First-principles data

Compound  Space group  Method  Result
CaRhSi  P4/nmm, no. 129  DFT (LDA)  unit-cell volume (Z = 2) 111.4 Å³
LaCuZnGa2  I-4m2, no. 119  DFT-PBEsol  unit cell volume (10 atoms) 184.1 Å³; volume per atom 18.41 Å³
NbSi2N4  P63/mmc, no. 194  DFT-r2SCAN  unit cell volume 151.3 Å³; number of formula units Z 2
C14H15ClHg2I2N2OS  P-1, no. 2  r²SCAN+rVV10  cell volume (Z = 2) 981.2 Å³
Cd4MgSe2Te3  Imm2  BEEF-vdW  volume of the conventional unit cell 681.7 Å³; number of atoms in the cell 20
Y2O2(O2)  P3121, no. 152  B3LYP  unit cell volume (Z = 3) 236.5 Å³
PtPd3Ge2Si2  Pm  DFT-r2SCAN  unit cell volume (Z = 1) 124.6 Å³
LaPd2Si2  I4/mmm  DFT-r2SCAN  volume of the conventional unit cell 182.9 Å³; number of formula units Z 2
Ta4AlC3  P63/mmc  r²SCAN+rVV10  conventional cell volume 203.2 Å³; number of formula units Z 2
SrCa2ONF  Pnma, no. 62  DFT-HSE06  unit cell volume (Z = 4) 382.1 Å³
In2GaPSb2  I-4m2, no. 119  PET-OMAD-S (machine-learned potential)  volume of the unit cell 351.9 Å³; number of atoms in the cell 12
LaPtGa2Ge  Fmm2, no. 42  DFT-PBEsol  unit cell volume (20 atoms) 395.6 Å³
ZrMoSi  Pnma, no. 62  DFT-r2SCAN  unit-cell volume (Z = 4) 202.5 Å³
TaAu5  Cmmm, no. 65  DFT-HSE06  unit cell volume 210.5 Å³; number of formula units Z 2
Zn4As2Se  P42/nmc, no. 137  r²SCAN+rVV10  conventional cell volume 288.1 Å³; number of formula units Z 2
MgSeF  C2/m, no. 12  vdW-DF-cx  cell volume (12 atoms) 233.7 Å³
Ca3Ag  Cmcm, no. 63  DFT-r2SCAN  unit cell volume 548.8 Å³; number of formula units Z 4
TaV3Co2  Fmm2, no. 42  DFT-PBEsol  unit cell volume (Z = 4) 311.0 Å³
In3Al  P4/mmm, no. 123  WC  volume of the unit cell 95.14 Å³; number of formula units Z 1; volume per atom 23.78 Å³
Mn2NiZn3  P4/mmm, no. 123  DFT-PBEsol  cell volume (Z = 1) 74.18 Å³; volume per atom 12.36 Å³
RuO2  P42/mnm  DFT-PBEsol  conventional cell volume 61.46 Å³; number of formula units Z 2; volume per atom 10.24 Å³
La3ScGe3  Cc, no. 9  DFT-r2SCAN  volume of the unit cell 3787 Å³; number of atoms in the cell 140
BaRh3Zn2  P6/mmm, no. 191  DFT-HSE06  unit cell volume 108.8 Å³; number of formula units Z 1; volume per atom 18.14 Å³
TiNi2Zr  Fm-3m  DFT (LDA)  unit cell volume 226.0 Å³; number of atoms in the cell 16